DFT results

Within PET-OMat-S (machine-learned potential), Co4PtAl3 (P4mm) is found to have a unit cell volume of 101.7 Å³ and a number of atoms in the cell of 8.
Within PET-MAD-S 1.6 (machine-learned potential), ZnS2 (Pa-3) is found to have a volume of the conventional unit cell (12 atoms) of 209.6 Å³ and a volume per atom of 17.47 Å³.
SrMg5 (#191) was studied in DFT (PBEsol), where its unit-cell volume (Z = 1) equals 163.9 Å³.
Within hybrid DFT (HSE06), HgBH5 (#15) is found to have a conventional cell volume (Z = 4) of 304.3 Å³.
K2PtAs2 (#63) was studied in HSEsol, where its cell volume V (20 atoms) equals 549.4 Å³ and its volume per atom equals 27.47 Å³.
Ba2SrSc4O9 (R-3m) was studied in rigid-ion Morse (force field), where its conventional cell volume (hexagonal axes) equals 693.6 Å³ and its number of atoms in the cell equals 48.
Within DFT (PBE), InScN2 (P-4m2) is found to have a cell volume of 60.97 Å³ and a number of formula units Z of 1.
Within N12, In4AsPBi2 (I-4) is found to have a volume of the unit cell (16 atoms) of 512.9 Å³.
Within DFT (PBE), CuPt (#221) is found to have a cell volume (2 atoms) of 27.62 Å³.
HfNbCSi (#160) was studied in DFT (PBEsol), where its unit cell volume (hexagonal axes, Z = 3) equals 174.0 Å³.
Within SevenNet-0 (machine-learned potential), Ag5Mn2Sb (#107) (remark: doubtful: it relaxed to a cell whose proportions differ from the given one's by over 8%) is found to have a volume of the conventional unit cell of 294.1 Å³ and a number of formula units Z of 2.
Within DFT (r2SCAN), Tb2SeS2 (#62) is found to have a unit cell volume of 452.2 Å³ and a number of atoms in the cell of 20.
LuIrZn4 (F-43m) was studied in DFT (r2SCAN), where its unit cell volume (24 atoms) equals 354.7 Å³.
Within DFT (r2SCAN), ScGaTi2TaSbO12 (#8) is found to have a unit-cell volume of 396.4 Å³, a number of atoms in the cell of 36 and a volume per atom of 11.01 Å³.
Within r²SCAN+SOC, Y4Rh4PbSi3 (#107) is found to have a unit cell volume of 477.3 Å³ and a number of atoms in the cell of 24.
PbMnCl6 (#166) was studied in r²SCAN+rVV10, where its volume of the conventional unit cell (hexagonal axes, Z = 3) equals 606.7 Å³.
Mg3CdS3Se (#8) was studied in PET-OMAD-S (machine-learned potential), where its volume of the conventional unit cell equals 382.9 Å³, its number of formula units Z equals 2 and its volume per atom equals 23.93 Å³.
HfNCl (Pmmn) was studied in PET-OMAD-S+D3(BJ) (machine-learned potential), where its unit cell volume equals 108.6 Å³ and its number of atoms in the cell equals 6.
WC-type molybdenum phosphide was studied in SevenNet-l3i5 (machine-learned potential), where its unit-cell volume (2 atoms) equals 29.20 Å³.
Within DFT (LDA), Zn3Ga (#139) is found to have a unit-cell volume of 114.8 Å³, a number of formula units Z of 2 and a volume per atom of 14.35 Å³.
wurtzite SiGe (P63mc) was studied in revTPSS, where its conventional cell volume (4 atoms) equals 83.43 Å³.
YZr2Rh (#99) was studied in MS-PBEl, where its unit cell volume (Z = 1) equals 89.57 Å³ and its volume per atom equals 22.39 Å³.
Within MACE-MPA-0 (machine-learned potential), NiCu2 (Fm-3m) is found to have a unit cell volume of 168.9 Å³ and a number of atoms in the cell of 12.
Within MACE-MPA-0 (machine-learned potential), HfZrSi2O8 (#82) is found to have a conventional cell volume of 242.3 Å³ and a number of formula units Z of 2.